## InTlF6 (P-3)
SCAN+rVV10 results
remark: doubtful: it includes the strain energy of another functional's geometry
energy relative to the R-3 order: -2.262 meV/atom